Calculated properties

Formula & Space group & Method & Enthalpy of formation [eV per atom] \\
\hline
Ti$_{4}$Fe$_{4}$CoIr$_{3}$In$_{4}$ & P$\bar{4}$3m & PBEsol & -0.3 \\